At the PET-OMat-S (machine-learned potential) level, Cs3RbN6I2 [P4] shows a cell volume V of 368.7 Å³ and a number of formula units Z of 1.